Calculated properties

r2SCAN+D3(BJ)-ATM+SOC gives an Au atom occupying a Hg lattice site (Au(Hg)) in Ba2Hg intermetallic in I4/mmm, No. 139 (substituted fraction x = 1/9) a density of states within about 0.4 eV of the Fermi energy of 0.902 states/eV per atom.

r2SCAN+rVV10 predicts that copper aluminum chloride (CuAl2Cl8) in P2_1/c, No. 14 has a G of 6.2 GPa, a Young modulus of 15.7 GPa, a Poisson ratio (ν) of 0.27, a crystal density of 2.39 g/cc, a bulk modulus (K) of 10.9 GPa and a universal elastic anisotropy (A_U) of 0.97.

r2SCAN+D3(BJ) gives indium niobium sulfide (InNbS3) in P2_1/m, No. 11 (+1% (100) biaxial strain, out-of-plane dimension fixed) a density of states within about 0.2 eV of the Fermi energy of 0.196 states/eV per atom, an E(ε) − E(0) of 1.522 meV per atom and an average of the two in-plane principal stresses (tension taken as positive) of 1.358 GPa.

r2SCAN+U gives C-type CrP3O9 a valence-band effective DOS at 300 K of 3.8e+20 cm^-3, an E(VB) − E(VB−1) in the spin channel of the valence-band maximum of 0.01 eV and a magnitude of the VBM offset between spin channels of 1.00 eV.

DFT-r2SCAN predicts that InHf2P3O12 in R-3c, No. 167 has a constant-volume specific heat (Cv, 298 K) of 0.399 J/g·K.

G0W0+BSE predicts that anatase (TiO2) has a real part of the complex refractive index at 589 nm with excitonic effects of 2.457. Experimentally, TiO2 (I41/amd) has a refractive index of 2.5 (anatase, visible light, approximate average value).

r2SCAN+rVV10 predicts that C6H17Cl3GeO2P2 in P-1, No. 2 has an energy separation between the two highest valence bands of 0.67 eV.

DFT-r2SCAN gives EuTl2 intermetallic in P6_3/mmc, No. 194 an electronic DOS at the Fermi energy of 0.20 per eV per atom.

PET-MAD-S 1.6 (machine-learned potential) predicts that CuSnSbTe in R3m has a min. optical phonon freq. at Γ (imag. as negative) of 30.16 cm⁻¹.

r2SCAN+SOC gives GeSb4S7 in P2_1/m, No. 11 a r2SCAN+SOC band gap of 1.23 eV.

DFT-r2SCAN gives niobium cobalt boride (Nb2CoB2) in Immm, No. 71 a volume-normalized absorption cross section of a small nanosphere in water (400–700 nm) of 12 μm²/μm³ and a volume-normalized absorption cross section of a small nanosphere in water (700–1350 nm) of 4.7 μm²/μm³.

r2SCAN+rVV10 predicts that C24H10Br2F8N4 in P-1 has a calculated minimum direct band gap of 2.07 eV.